First-principles data

Formula & Functional & Interface energy E_int [J m⁻²] \\
\hline
ZrGe2 on GaN(0001) & r2SCAN meta-GGA & 0.90 \\
Sc3In on c-BN (110) & r2SCAN meta-GGA & 1.00 \\